{"compound": "amorphous Si-Al-O-N (cation ratio Si:Al = 73:27, N/(N+O) = 0.2)", "method": "HSE", "remark": "a learned potential made the glass", "calculated band gap including tail states [eV]": 4.810}